Calculated properties

When C on O's site next to Ta on Hf's site in monoclinic HfO2 (P21/c) is calculated with PBE0, the transition level above valence band (+4/+3) is 2.82 eV, the transition level above valence band (+3/+2) is 2.89 eV, the transition level above valence band (+2/-1) is 3.04 eV and the transition level above valence band (-1/-2) is 5.93 eV.
When Hg on Se's site in MgHgSe2 (P3m1) (site 1b at 1/3 2/3 0.11) is calculated with r²SCAN+rVV10 with HSE06 band edges (remark: further charges may be stable), the transition level above valence band (+2/0) is 0.81 eV and the transition level below conduction band (+2/0) is 0.33 eV.
When Te on I's site in Tc3Se4I (P21/c) is calculated with r²SCAN+rVV10 with HSE06 band edges, the transition level above valence band (+1/0) is 0.00 eV, the transition level below conduction band (+1/0) is 1.44 eV, the transition level above valence band (0/-1) is 1.05 eV and the transition level below conduction band (0/-1) is 0.39 eV.
We ran DD-RSH-CAM on P incorporated on the Cr sublattice in magnesium chromate (#63) (remark: further charges may be stable) and found that its transition level above valence band (0/-1) is 2.89 eV and its transition level below conduction band (0/-1) is 2.75 eV.
When Fe incorporated on the Mg sublattice in MgBeS2 (#122) is calculated with HSE06 hybrid DFT, the transition level above valence band (+1/0) is 0.87 eV, the transition level below conduction band (+1/0) is 3.31 eV, the transition level above valence band (0/-1) is 3.74 eV and the transition level below conduction band (0/-1) is 0.44 eV.
When F incorporated on the O sublattice in Mg6TiO8 (#225) (Wyckoff 24e, x = 0.23, y = 0, z = 0) is calculated with HSE06 hybrid DFT, the transition level above valence band (+1/0) is 4.37 eV and the transition level below conduction band (+1/0) is 1.10 eV.
When vanadium incorporated on the Cd sublattice in Cd3BeSe4 (#215) is calculated with r²SCAN+rVV10 with HSE06 band edges, the transition level above valence band (+2/+1) is 0.08 eV, the transition level below conduction band (+2/+1) is 2.04 eV, the transition level above valence band (+1/0) is 1.38 eV and the transition level below conduction band (+1/0) is 0.74 eV.
We ran HSE06 hybrid DFT on the Te vacancy in Cd3ZnTe4 (#215) and found that its transition level above valence band (+2/0) is 0.86 eV and its transition level below conduction band (+2/0) is 0.86 eV.
When the S vacancy in pirquitasite (silver zinc tin sulfide) (#82) is calculated with DD-RSH-CAM (remark: further charges may be stable), the transition level above valence band (+2/0) is 0.66 eV and the transition level below conduction band (+2/0) is 1.47 eV.
When O incorporated on the I sublattice in La2GeI2 (#166) is calculated with HSE06 hybrid DFT, the transition level above valence band (0/-1) is 0.05 eV and the transition level below conduction band (0/-1) is 0.65 eV.
When Ho incorporated on the Zn sublattice in Mg3ZnO4 (#221) is calculated with r²SCAN with HSE06 band edges (remark: further charges may be stable; 4f levels left out), the transition level above valence band (+1/0) is 4.17 eV and the transition level below conduction band (+1/0) is 0.03 eV.
When Ga incorporated on the Ge sublattice in barium hexafluorogermanate (#166) is calculated with HSE06 hybrid DFT (remark: further charges may be stable), the transition level above valence band (0/-1) is 1.11 eV and the transition level below conduction band (0/-1) is 7.46 eV.
We ran HSE06 hybrid DFT on the Sb vacancy in CdSbP (#5) and found that its transition level above valence band (+1/0) is 0.71 eV and its transition level below conduction band (+1/0) is 0.00 eV.
When Mo on the Mg site in MgMoO4·H2O (#2) is calculated with HSE06 hybrid DFT, the transition level above valence band (+2/+1) is 2.51 eV, the transition level below conduction band (+2/+1) is 3.18 eV, the transition level above valence band (+1/0) is 4.80 eV, the transition level below conduction band (+1/0) is 0.89 eV, the transition level above valence band (0/-1) is 5.44 eV and the transition level below conduction band (0/-1) is 0.25 eV.
We ran HSE06 hybrid DFT on Cu on Ga's site next to Si on As's site in zinc-blende GaAs (F-43m) (remark: Cu_Ga–Si_As can rearrange into a lower defect) and found that its transition level above valence band (-1/-2) is 0.72 eV, its transition level below conduction band (-1/-2) is 0.63 eV, its transition level above valence band (-2/-3) is 1.34 eV and its transition level below conduction band (-2/-3) is 0.01 eV.
We ran HSE06 hybrid DFT on a defect pair of Sc incorporated on the Mg sublattice and a H interstitial in magnesium oxide and found that its transition level above valence band (+2/0) is 4.02 eV and its transition level below conduction band (+2/0) is 2.52 eV.
When In vacancy in BaIn2O4 (P21/m) (site 2e at 0.84 0.25 0.89) is calculated with HSE06 hybrid DFT, the transition level above valence band (-2/-3) is 1.84 eV and the transition level below conduction band (-2/-3) is 1.86 eV.
We ran r²SCAN with HSE06 band edges on interstitial Si in silver orthosilicate (#86) (remark: further charges may be stable) and found that its transition level above valence band (+4/+3) is 0.33 eV, its transition level below conduction band (+4/+3) is 1.52 eV, its transition level above valence band (+3/+2) is 0.54 eV and its transition level below conduction band (+3/+2) is 1.31 eV.
When a defect pair of Ga incorporated on the Al sublattice and the Al vacancy in theta-alumina is calculated with PBE0 (remark: Ga_Al–v_Al(-3) may not be converged), the transition level above valence band (-2/-3) is 2.81 eV.
When Ga on the Cu site in CuGa2AsS2 (#119) is calculated with HSE06 hybrid DFT, the transition level above valence band (+2/+1) is 1.10 eV, the transition level below conduction band (+2/+1) is 0.07 eV, the transition level above valence band (+1/0) is 1.15 eV and the transition level below conduction band (+1/0) is 0.02 eV.
When a H interstitial in vanadium pentoxide (#9) is calculated with HSE06 hybrid DFT (remark: further charges may be stable), the transition level above valence band (+1/0) is 2.32 eV and the transition level below conduction band (+1/0) is 0.66 eV.
When the S vacancy in BaCu6Ge2S8 (#57) (4d position, fractional coordinates 0.42, 0.77, 0.25) is calculated with HSE06 hybrid DFT (remark: further charges may be stable), the transition level above valence band (0/-2) is 1.86 eV and the transition level below conduction band (0/-2) is 0.23 eV.
We ran HSE06 hybrid DFT on interstitial Ge in CaGe4O9 (#5) and found that its transition level above valence band (+4/+2) is 1.61 eV, its transition level below conduction band (+4/+2) is 3.55 eV, its transition level above valence band (+2/+1) is 4.16 eV and its transition level below conduction band (+2/+1) is 1.00 eV.
We ran r²SCAN with HSE06 band edges on In on the N site in indium nitride (remark: further charges may be stable) and found that its transition level above valence band (+1/0) is 0.67 eV and its transition level below conduction band (+1/0) is 0.00 eV.